compound & symmetry & functional & cell volume [Å³] & number of atoms in the cell \\
\hline
RbKHgTe & F-43m, no. 216 & PBEsol & 574.8 & 16 \\